[r2SCAN] orthorhombic NiScF7 [Imma]: conventional cell volume = 481.3 Å³, number of atoms in the cell = 36
[PET-MAD-S 1.6 (machine-learned potential)] cubic Zn2Ge [Fm-3m]: conventional cell volume (12 atoms) = 213.2 Å³
[optPBE-vdW] tetragonal KMg2GaO4 [I-42m]: conventional cell volume (16 atoms) = 217.2 Å³
[r2SCAN+SOC] trigonal Y3C2 [P-3m1]: conventional cell volume (5 atoms) = 106.4 Å³
[r2SCAN+D4] Mg3N2 [R-3c]: conventional cell volume (hexagonal axes) = 355.7 Å³, number of formula units Z = 6
[r2SCAN] rhombohedral Ta6W [R-3]: conventional cell volume (hexagonal axes) = 372.5 Å³, number of atoms in the cell = 21, volume per atom = 17.74 Å³
[rMS-RPBEl] orthorhombic NbCoNiSi2 [F222] (remark: doubtful): conventional cell volume (Z = 4) = 254.9 Å³
[PBE+D3(BJ)] β-Sb2Te3: conventional cell volume (20 atoms) = 616.8 Å³
[r2SCAN+rVV10] tetragonal Nd5ErS8 [I-4]: conventional cell volume (28 atoms) = 613.2 Å³
[r2SCAN] LiNbSe3 [R3c]: conventional cell volume (hexagonal axes, Z = 6) = 674.6 Å³
[r2SCAN] LiLaSe2 [R-3m]: conventional cell volume (hexagonal axes, 12 atoms) = 313.6 Å³
[r2SCAN] Li3VO4 [Pmn21]: conventional cell volume = 168.2 Å³, number of atoms in the cell = 16
[PBEsol] vacancy-ordered double perovskite Cs2TeBr6 [Fm-3m]: conventional cell volume = 1285 Å³, number of formula units Z = 4
[r2SCAN+D3(BJ)] GaAlP2 [R3m]: conventional cell volume (hexagonal axes) = 243.8 Å³, number of formula units Z = 3
[SCAN] cubic V3Si: conventional cell volume = 101.9 Å³, number of atoms in the cell = 8, volume per atom = 12.74 Å³
[r2SCAN+rVV10] tetragonal NiAg2Si [I4/mmm]: conventional cell volume = 114.0 Å³, number of formula units Z = 2
[r2SCAN+SOC] monoclinic Ta2NbN3 [Cm]: conventional cell volume = 129.5 Å³, number of atoms in the cell = 12
[PET-MAD-S 1.6 (machine-learned potential)] hexagonal Y2InGaS6 [P-6m2]: conventional cell volume = 236.8 Å³, number of atoms in the cell = 10
[PBEsol] trigonal SrRhPdO6 [P312]: conventional cell volume = 122.8 Å³, number of atoms in the cell = 9, volume per atom = 13.64 Å³
[rev-vdW-DF2] monoclinic HfGe4SiN8 [C2/m]: conventional cell volume = 297.6 Å³, number of atoms in the cell = 28
[PBE] cubic Sr2TiSnO6 [Fm-3m]: conventional cell volume (40 atoms) = 522.4 Å³, volume per atom = 13.06 Å³
[vdW-DF2] orthorhombic Ag2Al [Cmmm]: conventional cell volume = 226.1 Å³, number of atoms in the cell = 12
[HSE06] rhombohedral NaAlS2 [R-3m]: conventional cell volume (hexagonal axes) = 255.8 Å³, number of formula units Z = 3
[PBEsol] monoclinic MgCd2HgSSe3 [Pm]: conventional cell volume = 215.0 Å³, number of atoms in the cell = 8